Simulation summary

[HSEsol] Br5ClCs2Sn [I4mm] (remark: doubtful: it includes the strain energy of another functional's geometry): energy relative to the composition-weighted average of Cs2SnCl6 and Cs2SnBr6 in their Fm-3m forms = 2.222 meV per atom